First-principles data

Formula	Symmetry	Case	Functional	Result
IrTaO4	I41md	Zr on Ta's site	the study of a defect (r2SCAN, against HSE06's band edges, with one trapped carrier's self-interaction removed)	defect's formation energy in mid-gap, under the growth that favours it -0.42 eV; peak energy of the acceptor's emission 1.90 eV; defect's classical barrier to capture 2.73 eV
Li$_{3}$GaO$_{3}$	C222$_{1}$	H at an interstitial site ($\mathrm{H_{i}}$)	the study of a defect (r2SCAN, against HSE06's band edges)	defect's formation energy in mid-gap, under the growth that favours it 0.63 eV